{"formula": "Hf3NiC", "sg": "Cmcm", "case": "(023) surface, no spin", "xc": "r2SCAN", "surface energy [J/m2]": 2.3}